Task: estimate the r2SCAN meta-GGA result for Cs8O (space group I4/m).
Answer: contrast of the reflectance between polarisations at 555 nm 16 points